NaV4O5 (Cm)
functional: r2SCAN+U
crystallographic density Dx: 4.93 g cm⁻³
E_hull (compound itself excluded from the hull): 42 meV atom⁻¹
total density of states (TDOS) at EF: 0.14 per eV per atom

Pb₃WO₆ (R3)
functional: vdW-DF-cx
heat of formation: -1.62 eV/atom

Dy4Rh5Bi4 (P-43m)
functional: DFT (r2SCAN)
heat of formation: -0.79 eV/atom

DyTl2In (P4/mmm)
functional: DFT (r2SCAN)
remark: 4f levels left out
calculated Eg: 0.00 eV

TlSbTe₂ (thallium antimony telluride) (R3̄m)
functional: r2SCAN+rVV10
heat of formation: -0.24 eV/atom

CuPt-ordered InGaAs2 (R3m)
functional: PBE0
calculated Eg: 1.04 eV
lab value: Ga0.5In0.5As (alloy, F-43m): band gap = 0.72 eV (polycrystal, 300 K, direct, n = 5e16 to 2.5e18 cm-3, photoconductivity)

Cd3SeTe2 (Imm2), +1.5% biaxial strain in the (010) plane, other dimensions held
functional: WC
calculated Eg^dir: 0.484 eV

La₄O₅Br₂ (P4̄m2)
functional: DFT (r2SCAN)
heat of formation: -3.41 eV/atom